Ta₃V₂W₄ [P3̄m1] was studied in DFT (r2SCAN), where its resistivity times mean free path along worst axis equals 8.89 ×10⁻¹⁶ Ω m².